{"formula": "LuZrInAl", "sg": "P4mm", "xc": "LDA", "density of states N(E) averaged over approximately EF ± 0.2 eV [states/eV per atom]": 1.008, "average vF [10⁵ m/s]": 3.002}
{"formula": "ordered Ge0.75Si0.25C", "sg": "P-6m2, no. 187", "case": "under uniaxial strain of -2% in the [11-20] direction", "xc": "GW (G0W0 from r2SCAN)", "calculated electronic band gap [eV]": 2.23}
{"formula": "GaAlIn2P2As2", "sg": "P1, no. 1", "xc": "r²SCAN", "relative energy E_rel (reference: P2 ordering) [meV atom⁻¹]": 6.027}
{"formula": "Ba3BiO", "sg": "Pm-3m", "xc": "r2SCAN+rVV10", "lattice vibrational free energy at 50 K [meV atom⁻¹]": 18, "lattice vibrational free energy at 100 K [meV atom⁻¹]": 9, "lattice vibrational free energy at 200 K [meV atom⁻¹]": -22, "lattice vibrational free energy at 298 K [meV atom⁻¹]": -65, "lattice vibrational free energy at 600 K [meV atom⁻¹]": -241, "lattice vibrational free energy at 1000 K [meV atom⁻¹]": -535}
{"formula": "chi-Co3W", "case": "+2.4% biaxial strain in (0001), no Poisson relaxation", "xc": "PBEsol", "total magnetic moment per atom [μB per atom]": 0.21}
{"formula": "MgHfAu4Zn2", "sg": "P4/mmm", "xc": "PBEsol", "minimum optical phonon frequency ω_min at the Γ point (imaginary modes negative) [cm-1]": 28.53}
{"formula": "stannite-type HgCu2SiTe4(100)", "case": "thickness t = 15.2 Å", "xc": "BEEF-vdW", "surface electron affinity [eV]": 4.90}
{"formula": "FeLa3SrLiO8", "sg": "Amm2, no. 38", "xc": "r2SCAN+U", "O 2p electron count per atom (filled states)": 4.9, "O 2p-band center vs. VBM (occupied states) [eV]": -1.93}
{"formula": "La2Ir2Ge", "sg": "C2/c", "xc": "r²SCAN", "R at λ = 450 nm [%]": 47, "R at λ = 550 nm [%]": 47, "R at λ = 633 nm [%]": 50, "R at λ = 650 nm [%]": 51}
{"formula": "HgCd2STe2", "sg": "Imm2, no. 44", "xc": "PBEsol", "minimum optical phonon frequency ω_min at the Γ point (imaginary modes negative) [cm-1]": 21.20}
{"formula": "KPu2O7", "sg": "Cmmm", "xc": "r²SCAN", "D(EF) with spin-orbit interaction [per eV per atom]": 0.26}
{"formula": "potassium sodalite (Al3K4Si3O12Cl)", "xc": "r²SCAN", "remark": "signs depend on the cell's orientation", "Pockels tensor component r41 (electronic part) [pm/V]": 0.01}